compound  symmetry  method  remark  result
AlMn2Y2Sb  Amm2  PBEsol  another spin order may be lower  total spin moment 5.47 μB per formula unit
MnSbTe4  C2/m  r2SCAN+rVV10  -  total magnetic moment 2.9 μB/formula unit
tetragonal Heusler CoRh2Sb  -  r2SCAN+rVV10  -  magnetic moment 2.2 μB/formula unit
K2TeSe  Pnma  HSE06+D3  -  total spin moment 0.00 μB/formula unit